With r2SCAN+D4+SOC, we obtain for MgBr2 (R-3m) a unit cell volume (hexagonal axes) of 243.1 Å³, a number of formula units Z of 3 and a volume per atom of 27.01 Å³.

With r²SCAN, we obtain for Pb3SnSe4 (P4/mmm) a unit cell volume of 231.7 Å³ and a number of atoms in the cell of 8.

Calculations on Pb3Mg2Sn3S8 (Cm) with PBEsol yield a unit cell volume (32 atoms) of 734.8 Å³.

With HSE06, we obtain for HgZn4S3Se2 (Imm2) a unit cell volume of 446.8 Å³, a number of formula units Z of 2 and a volume per atom of 22.34 Å³.

Calculations on CuPO4 (Pnma) with r2SCAN+U yield a unit cell volume (Z = 4) of 310.1 Å³ and a volume per atom of 12.92 Å³.

With PBEsol, we obtain for Ta (Im-3m) a unit cell volume (2 atoms) of 35.32 Å³.

With r²SCAN, we obtain for Ba3MgIn2 (P4/mmm) a unit cell volume (Z = 1) of 239.0 Å³.

Calculations on fcc Hf with PBEsol yield a unit cell volume of 85.93 Å³ and a number of atoms in the cell of 4.

Calculations on PbZrO3 (Amm2) with PBE yield a unit cell volume of 150.0 Å³ and a number of formula units Z of 2.

With r²SCAN, we obtain for Mo2CrRuN4 (P-3m1) a unit cell volume of 76.02 Å³, a number of formula units Z of 1 and a volume per atom of 9.503 Å³.

Calculations on BaCaAg2Bi2 (P-3m1) with HSE06+D3 yield a unit cell volume (6 atoms) of 164.9 Å³ and a volume per atom of 27.49 Å³.

With r2SCAN+rVV10, we obtain for AgAsS2 (Cmc21) a unit cell volume of 345.8 Å³ and a number of formula units Z of 4.